Simulation summary

* Cs2TlScI6 (R-3): r2SCAN+rVV10 scandium electric field gradient (Vzz) 0.195 ×10²¹ V/m², EFG asymmetry parameter η at the Sc site 0.00, Sc quadrupolar coupling constant CQ (absolute value) 1.04 MHz, highest ν_NQR(Sc) 0.222 MHz, iodine electric field gradient (Vzz) 22.0 ×10²¹ V/m², EFG asymmetry parameter η at the I site 0.11
* BaSrCaSnO (Pmmm), m/n superlattice, m = 1, n = 1: r²SCAN heat of formation -1.65 eV per atom